antimony(III) oxide (space group No. 14) by r2SCAN meta-GGA => cell volume V 354.4 Å³, number of atoms in the cell 20
vanadium molybdenum silicide V2MoSi (space group No. 131) by r2SCAN+SOC => unit-cell volume (8 atoms) 107.3 Å³, volume per atom 13.41 Å³
Fr2AsOCl4F (space group No. 107) by r2SCAN meta-GGA => conventional cell volume 532.1 Å³, number of atoms in the cell 18
lead yttrium telluride PbY5Te4 (space group No. 87) by r2SCAN meta-GGA => unit cell volume (Z = 2) 595.4 Å³
cadmium indium aluminum sulfide CdInAlS4 (space group No. 160) by PET-MAD-S 1.6+D3(BJ) (machine-learned potential) => cell volume (hexagonal axes, Z = 3) 478.1 Å³
PbBiO2I (space group C2/m) by r2SCAN meta-GGA => unit cell volume (20 atoms) 457.2 Å³
cesium potassium antimonide Cs5KSb2 (space group No. 187) by r2SCAN meta-GGA => volume of the unit cell 430.5 Å³, number of formula units Z 1, volume per atom 53.81 Å³
Nb2CoRu3 (space group Cmmm) by PET-OMat-S (machine-learned potential) => unit cell volume 176.7 Å³, number of atoms in the cell 12
iron gallium aluminum nitride FeGa2AlN4 (space group No. 4) by r2SCAN meta-GGA => cell volume V (16 atoms) 178.9 Å³
Ga2Al2N3As (space group No. 156) by PET-OMat-S (machine-learned potential) => cell volume V 109.4 Å³, number of atoms in the cell 8, volume per atom 13.67 Å³
copper mercury selenide Cu2HgSe3 (space group No. 9) by r2SCAN+rVV10 => cell volume V 536.9 Å³, number of formula units Z 4
Sn2CO2 (space group No. 119) by revPBE+D3(BJ) => conventional cell volume 145.9 Å³, number of formula units Z 2
α-Sr3P2O8 (space group No. 166) by MACE-MPA-0 (machine-learned potential) => cell volume (hexagonal axes, Z = 3) 517.2 Å³, volume per atom 13.26 Å³
rocksalt gallium(III) nitride (space group No. 225) by HISS => unit cell volume 72.98 Å³, number of atoms in the cell 8
aluminum zirconium nitride Al12Zr35N25 (space group No. 12) by DFT (PBEsol) => cell volume V (Z = 2) 2010 Å³
SrAsH (space group No. 11) by HSE06 hybrid DFT => volume of the conventional unit cell (6 atoms) 134.4 Å³
lanthanum magnesium tin oxide La2MgSnO6 (space group No. 14) by r2SCAN meta-GGA => unit-cell volume (Z = 2) 259.6 Å³
Li-Pd-Ag compound LiPdAg3 (space group No. 15) by r2SCAN+rVV10 => unit cell volume 316.4 Å³, number of formula units Z 4
calcium platinum zinc phosphide Ca2Pt7ZnP3 (space group No. 119) by r2SCAN meta-GGA => volume of the unit cell 433.2 Å³, number of atoms in the cell 26
Nb-Mo compound NbMo (space group No. 11) by PET-OMAD-S (machine-learned potential) => conventional cell volume (Z = 2) 65.27 Å³
aluminum gallium nitride AlGaN2 (space group No. 166) by DFT-LDA => unit cell volume (hexagonal axes) 103.8 Å³, number of formula units Z 3
Ti-Nb-Mo compound TiNbMo (space group No. 42) by r2SCAN meta-GGA => cell volume (Z = 4) 201.4 Å³
lanthanum silver gallium oxide La2AgGaO6 (space group No. 148) by r2SCAN meta-GGA => unit cell volume (hexagonal axes, 30 atoms) 384.3 Å³, volume per atom 12.81 Å³
barium tin iridium oxide BaSnIr2O6 (space group No. 63) by HSE06 hybrid DFT => unit cell volume (40 atoms) 624.8 Å³
copper (space group No. 225) by r2SCAN meta-GGA => cell volume 45.79 Å³, number of atoms in the cell 4, volume per atom 11.45 Å³
zirconium dioxide (space group No. 189) by DFT (PBE) => unit-cell volume 91.44 Å³, number of formula units Z 3
Sr2PtI (space group P21/m) by HSE06 hybrid DFT => unit cell volume 266.4 Å³, number of atoms in the cell 8, volume per atom 33.30 Å³
Ga4Bi2SeS (space group I-4m2) by DFT (PBEsol) => volume of the conventional unit cell 357.5 Å³, number of formula units Z 2
vanadium tungsten ruthenium phosphide V2WRuP4 (space group No. 4) by r2SCAN meta-GGA => conventional cell volume 219.5 Å³, number of atoms in the cell 16, volume per atom 13.72 Å³
AuIn2 (space group C2/c) by r2SCAN meta-GGA => volume of the conventional unit cell 266.4 Å³, number of formula units Z 4
CdI2-type hafnium diselenide by PBE+D3(BJ) => unit cell volume (3 atoms) 72.61 Å³
Mo-Al compound MoAl (space group No. 194) by DFT (PBEsol) => cell volume V 60.87 Å³, number of atoms in the cell 4